Computed values

With DFT (r2SCAN), we obtain for ScRhAu₂ (space group P4/mmm, No. 123) a softest optical mode frequency at q = 0 (negative if unstable) of 93.83 cm-1.
With DFT (r2SCAN), we obtain for Ni₂RhCu₅ (space group Pbam, No. 55) a plasma energy ħω_p of 3.30 eV, a vF,rms of 2.62 ×10⁵ m/s, a product of electrical resistivity ρ and carrier mean free path λ of 13.4 ×10⁻¹⁶ Ω m², a minimum plasma energy ħω_p of 2.96 eV, a maximum plasma frequency of 3.79 eV and an electrical resistivity times electron mean free path (ρ·λ) for transport along the best axis of 11.0 ×10⁻¹⁶ Ω m².
With DFT (r2SCAN), we obtain for LaAg₁₂ (space group I4/mmm, No. 139) a bulk modulus of 91 GPa.
With r2SCAN+U shifted to the HSE06 gap, we obtain for Cs₂WF₆ (space group P3̄m1, No. 164) a refractive index at 589 nm (E ⊥ c) of 1.62 and a n (E ∥ c, λ = 589 nm) of 1.59.
Calculations on Y₄Mg₃Au (space group P4/mmm, No. 123) with DFT (r2SCAN) yield a N(EF) of 0.73 per eV per atom.
With DFT (r2SCAN), we obtain for Sc3Mg2Pd2 (space group C2/m) an ε2^inter(0.5 eV) of 82, an ε2^inter(0.75 eV) of 50, an ε2^inter(1 eV) of 32, an ε2^inter(1.25 eV) of 27, an ε2^inter(1.5 eV) of 21 and an ε2^inter(2 eV) of 15.
Calculations on MgAl₂HfO₆ (space group R3, No. 146) (at the lattice parameters of MgSc₂HfO₆) with DFT-PBEsol yield a calculated band gap of 4.00 eV.
With DFT (r2SCAN), we obtain for SrCu₂Al₂ (space group P4/nmm, No. 129) a Cu–Al nearest-neighbor distance of 2.46 Å and a Sr–Cu nearest-neighbor distance of 3.30 Å.
With DFT (r2SCAN), we obtain for BaNiGe (space group Pnma, No. 62) a Ni quadrupolar coupling constant CQ (absolute value) of 11.2 MHz, a highest NQR transition frequency for Ni of 5.80 MHz, a Vzz(Ge) of -10.1 ×10²¹ V/m², an EFG asymmetry (Ge) of 0.95, a Ge quadrupolar coupling constant CQ (absolute value) of 47.7 MHz and a highest NQR transition frequency for Ge of 7.34 MHz.
Calculations on CoPtCuGa (space group F4̄3m, No. 216) with DFT (r2SCAN) yield a cobalt 3d density of states at the Fermi energy per eV per cobalt atom of 0.42, a platinum 5d density of states at the Fermi energy per eV per platinum atom of 0.20, a copper 3d density of states at the Fermi energy per eV per copper atom of 0.15, a gallium 4s density of states at the Fermi energy per eV per gallium atom of 0.042 and a gallium 4p density of states at the Fermi energy per eV per gallium atom of 0.27.
With DFT (r2SCAN), we obtain for Mg₂PdF₈ (space group C2/m, No. 12) a distance to the convex hull of 70 meV/atom, a cohesive energy Ec of 4.01 eV per atom and a calculated density of 4.01 g/cc.
Calculations on AcY₂Tl₃Te₆ (space group C2/m, No. 12) with DFT-PBEsol yield a maximum zone-centre phonon frequency ω_max of the modelled cell of 158.0 cm-1 and a mixing enthalpy with respect to R3̄m AcTlTe₂ and R3̄m YTlTe₂ of 8.386 meV/atom.
With hybrid DFT (HSE06), we obtain for C5H7N3OS2 (space group P-1) a calculated band gap of 3.74 eV.
Calculations on Hf₂Cr₃Fe (space group C2/m, No. 12) with DFT (r2SCAN) yield a net magnetic moment μ of 0.42 μB per atom.
With DFT (r2SCAN), we obtain for CoAuAl₂ (space group P4/mmm, No. 123) an elastic shear modulus of 72.7 GPa, a Young's modulus of 190 GPa, a negative ratio of transverse to axial strain of 0.30, a calculated density of 9.37 g/cc, a modulus of hydrostatic compression of 161 GPa and a universal anisotropy factor AU of 0.47.
With DFT (r2SCAN), we obtain for Ba₃Y₄O₉ (space group R32, No. 155) a bulk modulus of 110 GPa.